Simulation summary

At the GGA-PBEsol level, the (010) face of HfZrPdPtSi₂ (space group Pmc2₁) (d_slab = 22.6 Å) shows a work function of 3.67 eV.
At the GGA-PBEsol level, a (0001) slab of hexagonal Ag<sub>3</sub>Cd (space group P6<sub>3</sub>/mmc, #194) (t<sub>film</sub> = 7.1 Å) shows a work function of 4.49 eV.
According to r²SCAN+rVV10, the (331) surface of Zr2ReCu (space group Fm-3m) has a work function of 3.85 eV.
According to GGA-PBE, a (2 1 0) slab of CsCl-type LaMg has a work function of 3.04 eV.